Calculated properties

## FeCo5 (P-62m)
PBEsol+DMFT results
Sommerfeld coefficient γ: 66.60 mJ/(mol K²)